| Crystal | Space group | Case | experiment | Functional | Remark | Result |
|---|---|---|---|---|---|---|
| Mg1 Se1 Te1 Zn1 | R3m | - | - | r²SCAN+rVV10 | - | stiffness matrix element C11 86.1 GPa; stiffness matrix element C12 38.1 GPa; stiffness matrix element C13 30.7 GPa; stiffness matrix element C33 85.0 GPa; stiffness matrix element C44 15.9 GPa; stiffness matrix element C14 -7.0 GPa |
| ramsdellite TiO2 | Pnma | +2.4% biaxial strain in the (100) plane, other dimensions held | unstrained TiO2 (anatase, I41/amd): refractive index 2.554 (at 589 nm); unstrained TiO2 (rutile, P42/mnm): electronic permittivity 7 | r2SCAN | - | lowest optical-branch frequency at the BZ center (negative for an imaginary mode) 46.51 cm-1; average ε_∞ 5.666; direction-averaged n(0) 2.380 |
| Ba5 Bi2 Ge1 | Pnma | - | - | r²SCAN+rVV10 | - | splitting of the top two valence bands 0.00 eV |
| O11 Sr1 Ta4 | P6322 | at 300 kelvin | - | r2SCAN | - | phonon frequency below which 50% of the heat is carried 61 cm-1; phonon frequency below which 90% of the heat is carried 254 cm-1 |
| CdGa2I6 | R3 | - | - | r²SCAN+rVV10 | - | electron effective mass 0.49 m₀ |
| K3 O6 Pr1 Sb2 | P-3m1 | - | - | HSE06 | 4f levels left out | calculated E_gap 3.95 eV |
| I2 Zn1 | P-3m1 | - | I2 Zn1 (I41/acd): band gap 4.75 eV | BEEF-vdW | - | calculated E_g (direct) 2.279 eV |
| Ge1 Ti1 | P-6m2 | - | - | MS-B86bl | - | total magnetic moment per atom 0.51 μB/atom |
| V6NiSi | Pm-3 | - | - | r2SCAN | - | mean Bader charge on vanadium atoms 0.49 e; mean Bader charge on nickel atoms -1.46 e; mean Bader charge on silicon atoms -1.50 e |
| Ga1 Mg2 Pt1 Sr1 | I4mm | - | - | r2SCAN | - | average QTAIM atomic volume of Sr 19.9 Å³; average QTAIM atomic volume of Mg 8.1 Å³; average QTAIM atomic volume of Pt 42.2 Å³; average QTAIM atomic volume of Ga 36.5 Å³ |
| LiGaO2 (100)/Pd (001) interface | - | - | - | r²SCAN+rVV10 | - | interlayer distance at the interface 1.87 angstrom |
| La1 P1 Pd5 | P4/mmm | - | - | r2SCAN | - | phosphorus 3p occupation number per atom 3.5; DOS-weighted average of E − E_F over occupied P 3p states -5.26 eV |
| F12 K1 Li3 Ni4 | Im-3 | - | - | r²SCAN+U | - | E_above_hull 26 meV/atom; ρ 4.05 g/cm3 |
| Ni1 Pd4 Sc5(110) surface | P4/mmm | Ni1 Pd4 Sc5-terminated, with Ni1 Pd4 Sc5 beneath | - | r2SCAN | - | mean of the two principal surface stresses (tension positive) 1.6 N/m |
| Ag4 Sb1 Te1 | P4/mmm | - | - | r2SCAN | - | wavelength of the reflectance dip 520 nm; reflectivity at the bottom of the spectral dip 36 % |
| H1 Ho1 Te1 | P-6m2 | - | - | PBEsol+SOC | not the ground state | calculated E_gap 0.00 eV |